Calculations on a P substitutional on Ge complexed with a P substitutional on Ge in zinc-blende Si<sub>0.5</sub>Ge<sub>0.5</sub> [F-43m, cubic] (modeled as an ordered alloy) with HSE06 (remark: P_Ge–P_Ge can rearrange into a lower defect) yield a (2+/+) CTL above the VBM of 0.84 eV and a (2+/+) CTL below the CBM of 0.26 eV. With r2SCAN with HSE06 band edges, we obtain for Tb on Zn's site in ZnBe3Te4 [P-43m] (remark: 4f levels left out) a (+/0) CTL above the VBM of 1.78 eV, a (+/0) CTL below the CBM of 0.93 eV and a (0/−) CTL above the VBM of 2.48 eV. Calculations on interstitial H in CaAl2Si2-type BaMg2As2 [P-3m1] with r2SCAN+rVV10 with HSE06 band edges yield a (+/−) CTL above the VBM of 0.73 eV and a (+/−) CTL below the CBM of 0.94 eV. With r2SCAN with HSE06 band edges, we obtain for a native O interstitial in bixbyite indium(III) oxide a (2+/+) CTL above the VBM of 0.39 eV, a (2+/+) CTL below the CBM of 2.20 eV, a (+/0) CTL above the VBM of 1.00 eV, a (+/0) CTL below the CBM of 1.60 eV, a (0/2−) CTL above the VBM of 2.37 eV and a (0/2−) CTL below the CBM of 0.23 eV. With HSE06, we obtain for a S substitutional on F in ordered Sr<sub>2.5</sub>Ca<sub>0.5</sub>AlO<sub>4</sub>F [Fmm2, orthorhombic] a (3+/+) CTL above the VBM of 0.97 eV, a (3+/+) CTL below the CBM of 5.03 eV, a (+/−) CTL above the VBM of 1.35 eV and a (+/−) CTL below the CBM of 4.64 eV. With HSE06, we obtain for interstitial V in V2O5 [Cc] a (5+/4+) CTL above the VBM of 1.36 eV, a (5+/4+) CTL below the CBM of 1.62 eV, a (4+/3+) CTL above the VBM of 1.63 eV and a (4+/3+) CTL below the CBM of 1.35 eV. With HSE06, we obtain for a Br substitutional on Te in CaTe<sub>2</sub> [Pa-3, cubic] a (+/0) CTL above the VBM of 0.99 eV, a (+/0) CTL below the CBM of 1.60 eV, a (0/−) CTL above the VBM of 1.26 eV and a (0/−) CTL below the CBM of 1.33 eV. Calculations on a vacant Sc site complexed with H in an interstitial position in bixbyite scandia with r2SCAN (remark: the host may rearrange around v_Sc–H_i(+1)) yield a (+/0) CTL above the VBM of 0.70 eV. Calculations on S vacancy in Dy3AgGeS7 [P63] (site 6c at 0.1 0.58 0.65) with r2SCAN with HSE06 band edges (remark: further charges may be stable; 4f levels left out) yield a (2+/0) CTL above the VBM of 0.92 eV and a (2+/0) CTL below the CBM of 2.01 eV. With HSE06, we obtain for Cr on Ti's site in TiO2-II [Pbcn] a (2+/+) CTL above the VBM of 0.90 eV, a (2+/+) CTL below the CBM of 3.29 eV, a (+/0) CTL above the VBM of 1.15 eV, a (+/0) CTL below the CBM of 3.05 eV, a (0/−) CTL above the VBM of 1.54 eV and a (0/−) CTL below the CBM of 2.66 eV. With r2SCAN+rVV10 with HSE06 band edges, we obtain for a S substitutional on As in GeSi<sub>2</sub>As<sub>3</sub> [C2/m, monoclinic] (crystallographic site 4i, (x, y, z) = (0.33, 0, 0.33)) a (+/0) CTL above the VBM of 1.21 eV and a (+/0) CTL below the CBM of 0.04 eV. With HSE06, we obtain for an Y substitutional on Ba in barium telluride [P6<sub>3</sub>/mmc, hexagonal] (remark: further charges may be stable) a (+/0) CTL above the VBM of 1.88 eV and a (+/0) CTL below the CBM of 0.13 eV. With DD-RSH-CAM, we obtain for a vacant Ba site in Ba<sub>4</sub>PtTi<sub>2</sub>O<sub>10</sub> [Cmce, orthorhombic] (frac. coords [0, 0.23, 0.1], Wyckoff symbol 8f) a (0/−) CTL above the VBM of 1.00 eV, a (0/−) CTL below the CBM of 4.16 eV, a (−/2−) CTL above the VBM of 1.48 eV and a (−/2−) CTL below the CBM of 3.68 eV. With HSE06, we obtain for a Bi-on-Sr antisite defect in SrBiO<sub>2</sub>Br [Cmcm, orthorhombic] (remark: further charges may be stable) a (+/0) CTL above the VBM of 3.54 eV, a (+/0) CTL below the CBM of 0.72 eV, a (0/3−) CTL above the VBM of 3.81 eV and a (0/3−) CTL below the CBM of 0.44 eV. Calculations on La on Sr's site in Sr2MgSb2 [Cmc21] (site 4a at 0 0.03 0) with r2SCAN+rVV10 with HSE06 band edges yield a (+/0) CTL above the VBM of 1.34 eV and a (+/0) CTL below the CBM of 0.02 eV. Calculations on a Sb substitutional on Te in Ba<sub>2</sub>Ge<sub>2</sub>Te<sub>5</sub> [Pna2<sub>1</sub>, orthorhombic] (on the 4a site, fractional coordinates 0.06, 0.68, 0.95) with r2SCAN+rVV10 with HSE06 band edges yield a (0/−) CTL above the VBM of 0.57 eV and a (0/−) CTL below the CBM of 0.78 eV. With HSE06, we obtain for a native Sr interstitial in pseudowollastonite-type strontium metasilicate (remark: further charges may be stable) a (2+/+) CTL above the VBM of 5.67 eV and a (2+/+) CTL below the CBM of 0.75 eV. With r2SCAN+rVV10 with HSE06 band edges, we obtain for a Sb substitutional on Sn in chalcopyrite MgSnAs<sub>2</sub> a (+/0) CTL above the VBM of 1.11 eV and a (+/0) CTL below the CBM of 0.18 eV. With r2SCAN+rVV10 with HSE06 band edges, we obtain for a Mg substitutional on Sc in ScSbSe<sub>3</sub> [P2<sub>1</sub>/m, monoclinic] a (0/−) CTL above the VBM of 0.03 eV and a (0/−) CTL below the CBM of 1.10 eV. Calculations on a C substitutional on O complexed with a Ge substitutional on Zr in baddeleyite (zirconium dioxide) with r2SCAN (remark: some electrons of C_O–Ge_Zr(-4) may be the host's own) yield a (2−/4−) CTL above the VBM of 4.11 eV. Calculations on a Mg-on-Ge antisite defect in MgGe<sub>2</sub>O<sub>5</sub> [P-1, triclinic] (Wyckoff site 1b, x = 0, y = 0, z = 0.5) with r2SCAN with HSE06 band edges yield a (−/2−) CTL above the VBM of 1.63 eV and a (−/2−) CTL below the CBM of 3.03 eV. Calculations on a native Te interstitial in Ba<sub>2</sub>CaTe<sub>3</sub> [P-3m1, trigonal] with HSE06 (remark: further charges may be stable) yield a (2+/0) CTL above the VBM of 0.17 eV and a (2+/0) CTL below the CBM of 2.01 eV. With HSE06, we obtain for V on Al's site in wurtzite AlAs [P63mc] a (0/−) CTL above the VBM of 1.54 eV and a (0/−) CTL below the CBM of 0.86 eV. Calculations on Ba on Si's site in amorphous Si3N4 (mean over sites) with r2SCAN (remark: the same calculation in HSE06 failed its lab check in oxides; a learned potential made the glass) yield a (0/−) CTL above the VBM of 0.85 eV, a (−/2−) CTL above the VBM of 0.83 eV and a (0/2−) CTL above the VBM of 0.84 eV.